First-principles data

formula; symmetry; case; functional; result
C₁₆H₃₂CoN₂O₁₆P₄; P1̄, no. 2; -; r2SCAN+rVV10; "average partial charge on nitrogen by Bader partitioning -1.21 e; average partial charge on hydrogen by Bader partitioning 0.28 e; average partial charge on cobalt by Bader partitioning 1.48 e; average partial charge on carbon by Bader partitioning 0.02 e; average partial charge on phosphorus by Bader partitioning 3.86 e; average partial charge on oxygen by Bader partitioning -1.49 e"
Pb(NH₃)₂Br₂; C2/m, no. 12; -; r2SCAN+rVV10; elastic modulus c46 0.5 GPa
AlNb₄Te₄Se₄; F4̄3m, no. 216; -; r2SCAN+rVV10; μ_0M 0.035 T
Zr₆IrSe₂; P6̄2m, no. 189; -; r²SCAN; "interband ε_2 at 0.5 eV 66; interband ε_2 at 0.75 eV 63; interband ε_2 at 1 eV 47; interband ε_2 at 1.25 eV 31; interband ε_2 at 1.5 eV 35; interband ε_2 at 2 eV 26"
BaSn₂IF₅; Pmma, no. 51; -; r²SCAN; "I 5p orbital occupancy per atom 5.5; barycentre of the filled part of the I 5p band referenced to the valence band edge E_v -1.20 eV; F 2p orbital occupancy per atom 5.7; barycentre of the filled part of the F 2p band referenced to the valence band edge E_v -4.72 eV"
CsYbSe₂; P6₃/mmc, no. 194; -; r2SCAN+rVV10; "K/G 1.89; speed of longitudinal sound waves 3.23 km s⁻¹; transverse speed of sound 1.80 km s⁻¹; mean sound velocity v_m 2.00 km s⁻¹; θ_D 189 K; minimum lattice contribution to the thermal conductivity 0.38 W/(m K)"
Ti₂Pt₃Zn₂; R3̄m, no. 166; (0001) facet, 19.9-Å-thick slab; r2SCAN+SOC; surface formation energy 0.96 J/m²
PbTiO₄; I4₁md, no. 109; -; r²SCAN; "upper limit of the energy barrier to polarisation reversal 198 meV per atom; upper bound to the double-well depth of the polar distortion 112 meV per atom; upper bound on the theoretical polarization switching field 60.0 MV/cm; excess energy of the non-polar reference phase over the polar crystal 112 meV per atom"